Simulation summary

Q: What does DFT-r2SCAN give for barium oxide (BaO3) (Aea2, #41) (at T = 300 K)?
A: The third-order force as a percentage of the second-order force for classical thermal displacements is 21, the four-phonon percentage of the total scattering rate of heat-carrying phonons is 22 and the percentage contribution of tunneling to thermal conductivity is 11.

Q: What does r2SCAN+U give for cubic cobalt(II,III) oxide (at T = 600 K)?
A: The third-order force as a percentage of the second-order force for classical thermal displacements is 19, the four-phonon percentage of the total scattering rate of heat-carrying phonons is 7 and the percentage contribution of tunneling to thermal conductivity is 3.